{"formula": "monoclinic Ba4ISbTe2", "sg": "#10", "case": "121Sb nuclear gamma resonance (NGR) spectrum", "xc": "r2SCAN+rVV10", "Sb Mössbauer isomer shift with respect to InSb [mm/s]": 1.07, "Mössbauer quadrupole coupling of antimony [mm/s]": -1.56, "EFG tensor eigenvalue Vzz for Sb [×10²¹ V/m²]": 3.56, "quadrupole asymmetry parameter for antimony": 0.14}
{"formula": "triclinic Cl8Li2NaSb", "sg": "#2", "case": "121Sb nuclear gamma resonance (NGR) spectrum", "xc": "r2SCAN+rVV10", "Sb Mössbauer isomer shift with respect to InSb [mm/s]": 4.35, "Mössbauer quadrupole coupling of antimony [mm/s]": 1.91, "EFG tensor eigenvalue Vzz for Sb [×10²¹ V/m²]": -4.36, "quadrupole asymmetry parameter for antimony": 0.96}
{"formula": "tetragonal AsGd2O2SbZn2", "sg": "#99", "case": "121Sb nuclear gamma resonance (NGR) spectrum", "xc": "r2SCAN meta-GGA", "Sb Mössbauer isomer shift with respect to InSb [mm/s]": 0.83, "Mössbauer quadrupole coupling of antimony [mm/s]": -3.96, "EFG tensor eigenvalue Vzz for Sb [×10²¹ V/m²]": 9.03, "quadrupole asymmetry parameter for antimony": 0.00}
{"formula": "orthorhombic F3K3N3O9Sb", "sg": "#36", "case": "121Sb nuclear gamma resonance (NGR) spectrum", "xc": "r2SCAN meta-GGA", "Sb Mössbauer isomer shift with respect to InSb [mm/s]": -5.52, "Mössbauer quadrupole coupling of antimony [mm/s]": 16.14, "EFG tensor eigenvalue Vzz for Sb [×10²¹ V/m²]": -36.8, "quadrupole asymmetry parameter for antimony": 0.03}
{"formula": "NaEuHgSb", "sg": "F-43m", "case": "121Sb Mössbauer spectrum", "xc": "r2SCAN+rVV10", "Sb Mössbauer isomer shift with respect to InSb [mm/s]": 0.59, "Mössbauer quadrupole coupling of antimony [mm/s]": 0.00}
{"formula": "Ti12Al3Sb", "sg": "Pmmm", "case": "121Sb Mössbauer spectrum", "xc": "r2SCAN meta-GGA", "Sb Mössbauer isomer shift with respect to InSb [mm/s]": 2.77, "Mössbauer quadrupole coupling of antimony [mm/s]": -0.86, "EFG tensor eigenvalue Vzz for Sb [×10²¹ V/m²]": 1.96, "quadrupole asymmetry parameter for antimony": 0.04}
{"formula": "orthorhombic Sb2Si2Ti5", "sg": "#64", "case": "121Sb nuclear gamma resonance (NGR) spectrum", "xc": "r2SCAN meta-GGA", "Sb Mössbauer isomer shift with respect to InSb [mm/s]": 1.28, "Mössbauer quadrupole coupling of antimony [mm/s]": -3.93, "EFG tensor eigenvalue Vzz for Sb [×10²¹ V/m²]": 8.96, "quadrupole asymmetry parameter for antimony": 0.71}
{"formula": "monoclinic AsSbTe3", "sg": "#12", "case": "121Sb nuclear gamma resonance (NGR) spectrum", "xc": "r2SCAN+rVV10", "Sb Mössbauer isomer shift with respect to InSb [mm/s]": -6.15, "Mössbauer quadrupole coupling of antimony [mm/s]": -1.58, "EFG tensor eigenvalue Vzz for Sb [×10²¹ V/m²]": 3.61, "quadrupole asymmetry parameter for antimony": 0.10}
{"formula": "PtSbS", "sg": "P213", "case": "121Sb Mössbauer spectrum", "xc": "r2SCAN meta-GGA", "Sb Mössbauer isomer shift with respect to InSb [mm/s]": -1.75, "Mössbauer quadrupole coupling of antimony [mm/s]": -12.73, "EFG tensor eigenvalue Vzz for Sb [×10²¹ V/m²]": 29.0, "quadrupole asymmetry parameter for antimony": 0.00}
{"formula": "tetragonal As2SbZr5", "sg": "#140", "case": "121Sb nuclear gamma resonance (NGR) spectrum", "xc": "r2SCAN meta-GGA", "Sb Mössbauer isomer shift with respect to InSb [mm/s]": 2.49, "Mössbauer quadrupole coupling of antimony [mm/s]": -2.97, "EFG tensor eigenvalue Vzz for Sb [×10²¹ V/m²]": 6.78, "quadrupole asymmetry parameter for antimony": 0.00}
{"formula": "monoclinic KMgSbTe3", "sg": "#11", "case": "121Sb nuclear gamma resonance (NGR) spectrum", "xc": "r2SCAN+rVV10", "Sb Mössbauer isomer shift with respect to InSb [mm/s]": -6.74, "Mössbauer quadrupole coupling of antimony [mm/s]": 3.44, "EFG tensor eigenvalue Vzz for Sb [×10²¹ V/m²]": -7.85, "quadrupole asymmetry parameter for antimony": 0.03}
{"formula": "orthorhombic BaF5Sb", "sg": "#57", "case": "121Sb nuclear gamma resonance (NGR) spectrum", "xc": "r2SCAN meta-GGA", "Sb Mössbauer isomer shift with respect to InSb [mm/s]": -5.65, "Mössbauer quadrupole coupling of antimony [mm/s]": 13.27, "EFG tensor eigenvalue Vzz for Sb [×10²¹ V/m²]": -30.3, "quadrupole asymmetry parameter for antimony": 0.17}